## (001) Ag2HgGeTeSe3 surface (Cm, monoclinic)
the study of adsorption in HSE06 (starting from r2SCAN+rVV10's structures) results
O adsorption energy (HSE06): 1.79 eV